{"compound": "KScS4", "space_group": "P4/nbm, No. 125", "method": "r²SCAN", "E above hull [meV per atom]": 51, "atomization energy per atom [eV per atom]": 4.09, "D_calc [g/cm3]": 2.75}
{"compound": "LiNbO3", "space_group": "P4mm, No. 99", "method": "DD-RSH-CAM", "theoretical band gap Eg [eV]": 4.7, "measured": "LiNbO3 (trigonal, R3c): band gap 4.0 eV"}
{"compound": "Fe2SiO4", "space_group": "Pnma", "method": "HSE", "theoretical direct band gap [eV]": 3.21}
{"compound": "CrVO4-type GaPO4", "space_group": "Cmcm, No. 63", "method": "HSE", "BTE-calculated κ_latt in the direction of easiest heat flow at room temperature (DFT-HSE06) [W/(m K)]": 7.99}
{"compound": "CuInSiS4", "space_group": "I-4, No. 82", "system": "at 600 K", "method": "r²SCAN", "lattice contribution to the thermal conductivity along a within one grain of size 100 nm [W/(m K)]": 1.7, "b-axis κph within one 100 nm crystallite [W/(m K)]": 1.7, "grain-interior phonon thermal conductivity parallel to c at 100 nm grain size [W/(m K)]": 2.3}
{"compound": "Ba3Au4Ge2", "space_group": "C2/m, No. 12", "method": "r²SCAN", "real permittivity ε′ at 633 nm": -4.4, "ε2 at 633 nm": 16}
{"compound": "CsCrSb2S7", "space_group": "C2, No. 5", "method": "r²SCAN", "formation enthalpy [eV per atom]": -0.6}
{"compound": "CoTi2Te5", "space_group": "P-3m1", "method": "r2SCAN+rVV10", "D_calc [g/cm3]": 6.44, "energy relative to competing phases [meV per atom]": 27, "atomization energy per atom [eV per atom]": 4.05, "density of states at the Fermi level [per eV per atom]": 0.46}